Calculated properties

compound & symmetry & functional & remark & result \\
\hline
Y$_{2}$AgZn$_{4}$Ga$_{3}$ intermetallic & #115 & PET-OMat-S (machine-learned potential) & - & volume of the conventional unit cell (Z = 1) 188.1 Å³; volume per atom 18.81 Å³ \\
β-Ga2Se3 & Cc & r²SCAN+rVV10 & - & volume of the conventional unit cell 492.2 Å³; number of atoms in the cell 20 \\
zinc-blende ZnSe & F-43m & r²SCAN+rVV10 & - & cell volume 179.5 Å³; number of formula units Z 4 \\
Al$_{2}$AsP & #156 & PBE+D3 & - & volume of the unit cell 87.53 Å³; number of formula units Z 1 \\
chalcostibite copper antimony disulfide & - & r²SCAN & - & conventional cell volume (16 atoms) 335.8 Å³; volume per atom 20.99 Å³ \\
actinium cobalt rhodium oxide (AcCoRhO$_{6}$) & #149 & r²SCAN+U & - & cell volume 118.4 Å³; number of atoms in the cell 9; volume per atom 13.16 Å³ \\
AtBiS & #11 & PET-MAD-S 1.6+D3(BJ) (machine-learned potential) & doubtful: it relaxed to a cell whose proportions differ from the given one's by over 8% & cell volume V (Z = 2) 212.1 Å³ \\
Hf$_{2}$Ti$_{2}$In intermetallic & #47 & GGA-PBEsol & - & cell volume V 195.2 Å³; number of atoms in the cell 10 \\
elpasolite CLLC & - & GGA-PBEsol & - & volume of the unit cell (40 atoms) 1187 Å³; volume per atom 29.68 Å³ \\
beta-molybdenum digermanide & - & GGA-PBE & - & cell volume (6 atoms) 92.41 Å³ \\
Mg$_{2}$NCl (magnesium nitride chloride) & #166 & r²SCAN & - & unit-cell volume (hexagonal axes) 167.4 Å³; number of formula units Z 3 \\
Ti$_{3}$PdAg$_{2}$ intermetallic & #123 & GGA-PBEsol & - & unit-cell volume 95.10 Å³; number of formula units Z 1 \\
SiO$_{2}$ (silica) & #62 & r²SCAN+rVV10 & - & volume of the conventional unit cell (12 atoms) 100.1 Å³ \\
TiTaNb & I4mm & PET-OMAD-S (machine-learned potential) & - & unit cell volume 102.9 Å³; number of atoms in the cell 6 \\
Ga$_{2}$S$_{3}$ (gallium(III) sulfide) & #167 & MACE-MPA-0 (machine-learned potential) & - & unit cell volume (hexagonal axes) 565.2 Å³; number of atoms in the cell 30 \\
U2Co3Ge & P63/mmc & r²SCAN & - & unit-cell volume 174.6 Å³; number of formula units Z 2 \\
Ge$_{3}$O$_{8}$Ti & #47 & PET-OMat-S (machine-learned potential) & - & conventional cell volume 120.3 Å³; number of atoms in the cell 12 \\
Mg2CdZnSe2S2 & Amm2 & r²SCAN & - & volume of the conventional unit cell 387.4 Å³; number of atoms in the cell 16 \\
lithium tantalum niobium oxide (Li$_{2}$TaNbO$_{6}$) & #99 & GGA-PBE & - & unit-cell volume 127.5 Å³; number of formula units Z 1 \\
BC8 tin & - & MACE-MPA-0 (machine-learned potential) & - & cell volume (16 atoms) 523.1 Å³ \\
AlAsInP & #156 & GGA-PBEsol & - & conventional cell volume 96.29 Å³; number of formula units Z 1 \\
Na$_{6}$O$_{8}$Xe & #2 & r²SCAN & - & unit cell volume (15 atoms) 191.5 Å³; volume per atom 12.77 Å³ \\
Ni$_{3}$CuAl$_{3}$ intermetallic & #160 & SevenNet-0 (machine-learned potential) & - & cell volume (hexagonal axes) 273.4 Å³; number of formula units Z 3 \\
hafnium tungsten oxide (HfWO$_{4}$) & #123 & MACE-MPA-0 (machine-learned potential) & - & unit cell volume (6 atoms) 64.87 Å³; volume per atom 10.81 Å³ \\